Computed values

1. CeCo2Br8 (C2/c): r2SCAN+U+rVV10 shortest Co–Br distance 2.31 angstrom, shortest Ce–Br distance 2.80 angstrom
2. Ba2PmMoO6 (C2/m): r2SCAN+U shortest Mo–O distance 1.91 angstrom, shortest Pm–O distance 2.31 angstrom, shortest Ba–O distance 2.77 angstrom
3. Mn3Pd12Pt (P4/mmm): r2SCAN meta-GGA shortest Mn–Pd distance 2.75 angstrom, nearest-neighbour spacing d(Pd–Pd) 2.75 angstrom, shortest Pd–Pt distance 2.75 angstrom
4. FrReBr6 (C2/c): r2SCAN+rVV10 shortest Re–Br distance 2.48 angstrom, shortest Fr–Br distance 3.70 angstrom
5. Rb2CdNp2Se6 (C2/m): r2SCAN+rVV10 shortest Np–Se distance 2.83 angstrom, shortest Cd–Se distance 2.84 angstrom, shortest Rb–Se distance 3.41 angstrom
6. VCuAu2 (P4/mmm): r2SCAN meta-GGA shortest Cu–Au distance 2.70 angstrom, shortest V–Au distance 2.80 angstrom
7. SrRu2AsP (I4mm): r2SCAN meta-GGA shortest Ru–P distance 2.30 angstrom, shortest Ru–As distance 2.42 angstrom, shortest Sr–As distance 3.32 angstrom
8. CaNi2Cu (R3m): r2SCAN meta-GGA nearest-neighbour spacing d(Ni–Ni) 2.33 angstrom, shortest Ni–Cu distance 2.38 angstrom, shortest Ca–Ni distance 2.74 angstrom
9. InHf4N3 (P63/mmc): r2SCAN meta-GGA shortest Hf–N distance 2.22 angstrom, shortest In–Hf distance 3.08 angstrom
10. Y2Rh2Zn3 (C2/m): r2SCAN meta-GGA shortest Rh–Zn distance 2.54 angstrom, shortest Y–Rh distance 2.80 angstrom
11. Ca3BiAs (Pmmn): r2SCAN+rVV10 shortest Ca–As distance 2.95 angstrom, shortest Ca–Bi distance 3.07 angstrom
12. NaGd3Ti2Sb2O14 (C2/m): r2SCAN meta-GGA shortest Ti–O distance 1.93 angstrom, shortest Sb–O distance 1.96 angstrom, shortest Gd–O distance 2.20 angstrom, shortest Na–O distance 2.28 angstrom
13. Zr2Rh2Ge (C2/c): r2SCAN meta-GGA shortest Rh–Ge distance 2.53 angstrom, shortest Zr–Rh distance 2.72 angstrom
14. Rb3Y2(BO3)3 (Pna21): r2SCAN meta-GGA shortest B–O distance 1.35 angstrom, shortest Y–O distance 2.18 angstrom, shortest Rb–O distance 2.72 angstrom
15. HfV4B2 (Cmmm): r2SCAN meta-GGA nearest-neighbour spacing d(B–B) 1.77 angstrom, shortest V–B distance 2.32 angstrom, shortest Hf–B distance 2.57 angstrom
16. KVO3 (Pbcm): r2SCAN meta-GGA shortest V–O distance 1.63 angstrom, shortest K–O distance 2.71 angstrom
17. Ba2InSi (Amm2): r2SCAN meta-GGA shortest In–Si distance 2.78 angstrom, shortest Ba–Si distance 3.54 angstrom, shortest Ba–In distance 3.57 angstrom
18. Mg2PdH4 (C2/c): r2SCAN meta-GGA shortest Pd–H distance 1.67 angstrom, shortest Mg–H distance 1.98 angstrom
19. WMo3Se4S4 (P3m1): r2SCAN+rVV10 shortest Mo–S distance 2.42 angstrom, shortest W–S distance 2.42 angstrom, shortest Mo–Se distance 2.51 angstrom
20. MgMn4Pd5 (Pmmm): r2SCAN meta-GGA shortest Mn–Pd distance 2.70 angstrom, shortest Mg–Pd distance 2.75 angstrom
21. Zn5Ga3 (Cmmm): r2SCAN meta-GGA shortest Zn–Ga distance 2.75 angstrom, nearest-neighbour spacing d(Zn–Zn) 2.78 angstrom
22. LuTiO3 perovskite: r2SCAN+U shortest Ti–O distance 2.01 angstrom, shortest Lu–O distance 2.17 angstrom
23. TiSnGeO6 (P-31c): r2SCAN meta-GGA shortest Ge–O distance 1.89 angstrom, shortest Ti–O distance 1.95 angstrom, shortest Sn–O distance 2.09 angstrom
24. CaCuCrS3 (P21/m): r2SCAN meta-GGA shortest Cu–S distance 2.27 angstrom, shortest Cr–S distance 2.41 angstrom, shortest Ca–S distance 2.86 angstrom
25. ScNi2In2 (P4/nmm): r2SCAN meta-GGA shortest Ni–In distance 2.47 angstrom, shortest Sc–Ni distance 2.92 angstrom
26. Ba2In3Bi2 (C2/m): r2SCAN+rVV10 nearest-neighbour spacing d(In–In) 2.83 angstrom, shortest In–Bi distance 3.00 angstrom, shortest Ba–Bi distance 3.66 angstrom
27. BaRuV2O8 (P-3): r2SCAN meta-GGA shortest V–O distance 1.65 angstrom, shortest Ru–O distance 1.96 angstrom, shortest Ba–O distance 2.89 angstrom
28. Sc3NiCu2Zn3 (P-62m): r2SCAN meta-GGA shortest Ni–Zn distance 2.47 angstrom, shortest Cu–Zn distance 2.58 angstrom, shortest Sc–Ni distance 2.70 angstrom
29. Ca2Mn2Si2C (C2/m): r2SCAN meta-GGA shortest Mn–C distance 1.84 angstrom, shortest Mn–Si distance 2.42 angstrom, shortest Ca–C distance 2.67 angstrom
30. Ru5Pt7 (Cm): r2SCAN meta-GGA shortest Ru–Pt distance 2.61 angstrom, nearest-neighbour spacing d(Ru–Ru) 2.61 angstrom, nearest-neighbour spacing d(Pt–Pt) 2.70 angstrom
31. La2CuAu4Ga3 (P-4m2): r2SCAN meta-GGA shortest Au–Ga distance 2.51 angstrom, shortest Cu–Au distance 2.57 angstrom, shortest La–Cu distance 3.34 angstrom
32. Ag5Al4 (C2/m): r2SCAN meta-GGA shortest Ag–Al distance 2.72 angstrom